| compound | space group | theory | remark | result |
|---|---|---|---|---|
| ScGe | Cmcm | PET-OMat-S (machine-learned potential) | - | volume of the unit cell 154.8 Å³; number of atoms in the cell 8 |
| MoSBr3 | C2/c | r²SCAN+U+rVV10 | - | volume of the unit cell (Z = 8) 1084 Å³ |
| LiTl2InF6 | Fm-3m | HSE06 | - | volume of the unit cell 614.4 Å³; number of atoms in the cell 40 |
| LiRbCsSb | P21/m | r2SCAN | - | volume of the unit cell 331.4 Å³; number of formula units Z 2; volume per atom 41.42 Å³ |
| Ir2Ni2SiGe3 | Pm | PBEsol | - | volume of the unit cell 111.8 Å³; number of atoms in the cell 8 |
| Pt2Nb | Immm | HSE06 | - | volume of the unit cell (Z = 2) 93.79 Å³ |
| K3P | P63/mmc | HSE06 | - | volume of the unit cell 282.7 Å³; number of formula units Z 2 |
| Ba3Fe3Ge2NbO14 | P321 | r²SCAN+U | - | volume of the unit cell (Z = 1) 344.3 Å³ |
| Ti6HfScN8 | Fm-3m | r2SCAN | - | volume of the unit cell (Z = 4) 640.6 Å³ |
| InRbS2 | C2/c | HSE06 | - | volume of the unit cell 1949 Å³; number of formula units Z 16 |
| Ba3Sr2CaSi2Cl4 | C2 | r2SCAN | - | volume of the unit cell 798.7 Å³; number of atoms in the cell 24; volume per atom 33.28 Å³ |
| Ta7BiSr12O32 | P1 | HSE06 | - | volume of the unit cell 811.7 Å³; number of formula units Z 1; volume per atom 15.61 Å³ |
| FeNi2 | Fd-3m | LDA | - | volume of the unit cell (24 atoms) 258.2 Å³ |
| Mo3Si5C8 | P3m1 | LDA | - | volume of the unit cell 175.8 Å³; number of formula units Z 1 |
| Sn4HgSeTe4 | I4mm | optB88-vdW | - | volume of the unit cell 657.1 Å³; number of atoms in the cell 20 |
| Pa2O4F | R-3m | r2SCAN | - | volume of the unit cell (hexagonal axes) 296.1 Å³; number of formula units Z 3 |
| Mn2PdNi | I4/mmm | PET-OMat-S (machine-learned potential) | not the ground state | volume of the unit cell (8 atoms) 110.0 Å³ |
| OsMg2Y3 | Cmmm | r2SCAN | - | volume of the unit cell 596.9 Å³; number of atoms in the cell 24; volume per atom 24.87 Å³ |
| Ni4Fe3 | C2/m | EAM (force field) | - | volume of the unit cell 149.2 Å³; number of formula units Z 2 |
| TiHfF6 | Fm-3m | r2SCAN | - | volume of the unit cell 553.9 Å³; number of formula units Z 4; volume per atom 17.31 Å³ |
| NiCo5Ir | Cm | PBEsol | - | volume of the unit cell (Z = 2) 156.4 Å³; volume per atom 11.17 Å³ |
| TiZr2HfO8 | C222 | MACE-MPA-0 (machine-learned potential) | - | volume of the unit cell 336.4 Å³; number of formula units Z 2 |
| NiCoSi | Pnma | PBEsol | - | volume of the unit cell 125.3 Å³; number of atoms in the cell 12; volume per atom 10.44 Å³ |
| Al2Zn2Cu3 | R-3m | r2SCAN | - | volume of the unit cell (hexagonal axes, 21 atoms) 290.2 Å³ |
| TiSc2SrO6 | P4/mmm | MACE-MPA-0 (machine-learned potential) | - | volume of the unit cell 129.2 Å³; number of atoms in the cell 10 |
| InSc2S | P63/mmc | r2SCAN | - | volume of the unit cell (Z = 2) 168.1 Å³; volume per atom 21.02 Å³ |
| Al3PAsSb | C2221 | r2SCAN | - | volume of the unit cell 575.9 Å³; number of atoms in the cell 24 |
| Ca3AsN | Pm-3m | r2SCAN | - | volume of the unit cell (5 atoms) 106.2 Å³ |
| hcp Zr | - | r2SCAN | - | volume of the unit cell 47.03 Å³; number of atoms in the cell 2 |
| Mg2SBr2 | R-3m | r²SCAN+rVV10 | - | volume of the unit cell (hexagonal axes, 15 atoms) 338.2 Å³ |
| A15 Mo3Ge | Pm-3n | LDA | - | volume of the unit cell (Z = 2) 116.7 Å³ |
| Zn8Sn | I4/mmm | r2SCAN | - | volume of the unit cell (18 atoms) 285.5 Å³; volume per atom 15.86 Å³ |